First-principles data

Calculations on hexagonal La2O2S with r2SCANh yield a volume of the conventional unit cell of 99.00 Å³ and a number of formula units Z of 1.
With GGA-PBEsol, we obtain for Zn3CdS3Se [P1] a volume of the conventional unit cell of 170.8 Å³ and a number of atoms in the cell of 8.